Simulation summary

MnCo2Pb (space group Fm-3m) was studied in LDA, where its lowest zone-centre optic mode frequency (negative when imaginary) equals 192.4 1/cm. Within HSE06, BaMgPH (space group P6₃mc, no. 186) ((0001) biaxial strain, ε = -1%) is found to have a lowest zone-centre optic mode frequency (negative when imaginary) of 68.22 1/cm. Within PET-OMAD-S (machine-learned potential), RbCdAlBr₆ (space group P312, no. 149) is found to have a lowest zone-centre optic mode frequency (negative when imaginary) of 30.51 1/cm. In experiments on CaWO4 (I41/a), the electronic permittivity is 3.75 (scheelite, along c), the refractive index is 1.918 (scheelite, at 589 nm) and the size of the birefringence is 0.016 (scheelite, single crystal, at 589 nm). Within r2SCAN, CaWO4 (space group I41/a) is found to have a lowest zone-centre optic mode frequency (negative when imaginary) of 84.70 1/cm, a mean high-frequency relative permittivity of 3.605, a long-wavelength refractive index n_∞ averaged over polarisation directions of 1.899 and a Δn (n_e − n_o) of 0.012. CdI2-type SiS₂ (space group P-3m1, no. 164) (+2.25% uniaxial deformation along [11-20], cell otherwise fixed) was studied in r2SCAN+D3(BJ), where its lowest zone-centre optic mode frequency (negative when imaginary) equals 236.0 1/cm. Within HSE06+D3, Al2TeSe (space group P-6m2) is found to have a lowest zone-centre optic mode frequency (negative when imaginary) of 13.84 1/cm. CsCaLaCl₆ (space group P312, no. 149) (with the lattice vectors of CsCaLaBr₆) was studied in PBEsol, where its lowest zone-centre optic mode frequency (negative when imaginary) equals 22.04 1/cm, its mean high-frequency relative permittivity equals 2.332, its long-wavelength refractive index n_∞ averaged over polarisation directions equals 1.527 and its Δn (n_e − n_o) equals -0.082. CsZnTlCl₄ (space group I4mm, no. 107) was studied in PET-MAD-S 1.6 (machine-learned potential), where its lowest zone-centre optic mode frequency (negative when imaginary) equals 23.18 1/cm. CdZn₇Te₈ (space group R3m, no. 160) was studied in MACE-MPA-0 (machine-learned potential), where its lowest zone-centre optic mode frequency (negative when imaginary) equals 17.84 1/cm. TaPt₂Ag (space group I4/mmm, no. 139) (with the lattice vectors of HfPt₂Ag) was studied in HSE06, where its lowest zone-centre optic mode frequency (negative when imaginary) equals 92.51 1/cm. HgPb₃Se₃Te (space group R3m, no. 160) (P = 2 GPa) was studied in r2SCAN, where its lowest zone-centre optic mode frequency (negative when imaginary) equals 25.05 1/cm. Cd₅Se₃Te₂ (space group R3m, no. 160) (uniaxial strain ∥ [0001]: -1.5%) was studied in bond-order (force field), where its lowest zone-centre optic mode frequency (negative when imaginary) equals 31.70 1/cm.